First-principles data

| compound | symmetry | theory | result |
|---|---|---|---|
| CaPdAlGe | R3m | vdW-DF2 | unit cell volume (hexagonal axes, Z = 3) 270.5 Å³ |
| In3As2Sb | P3m1 | PBEsol | volume of the unit cell (12 atoms) 363.7 Å³ |